Computed values

r2SCAN+rVV10 run on melt-quenched amorphous SiCN:H (17 at.% Si, 15 at.% C, 18 at.% N and 50 at.% H, ρ = 1.943 g/cm³) (remark: a learned potential made the glass) finished: pressure in the simulation cell = 2.0 GPa